Calculated properties

With r²SCAN, we obtain for ThEuSe2 in #166 a conventional cell volume (hexagonal axes) of 323.2 Å³ and a number of formula units Z of 3.
With MACE-MPA-0 (machine-learned potential), we obtain for Li2SO in #186 a cell volume of 100.5 Å³ and a number of atoms in the cell of 8.